- MgAl2Si10O24 in P1: a fit to the RPA's screening (on r²SCAN's bands) inverse screening length 1.25 Å⁻¹
- MgCd₂Se₂S in Cmc2₁, no. 36: a fit to the RPA's screening (on r²SCAN's bands) inverse screening length 1.19 Å⁻¹
- Cs₂ZrO₃ in Cmcm, no. 63: a fit to the RPA's screening (on r²SCAN's bands) inverse screening length 1.31 Å⁻¹
- CdTe: a fit to the RPA's screening (on r²SCAN's bands) inverse screening length 1.12 Å⁻¹
- CaMg₂P₂ in Pnma, no. 62: a fit to the RPA's screening (on r²SCAN's bands) inverse screening length 1.18 Å⁻¹
- hexagonal Li₂O₂ in P6₃/mmc, no. 194: a fit to the RPA's screening (on r²SCAN's bands) inverse screening length 1.42 Å⁻¹
- Zn₂SiS₄ in I4̄, no. 82: a fit to the RPA's screening (on r²SCAN's bands) inverse screening length 1.30 Å⁻¹
- NbS3-I in P-1: a fit to the RPA's screening (on r²SCAN's bands) inverse screening length 1.35 Å⁻¹
- Bi₂OS₂ in P4/nmm, no. 129: a fit to the RPA's screening (on r²SCAN's bands) inverse screening length 1.24 Å⁻¹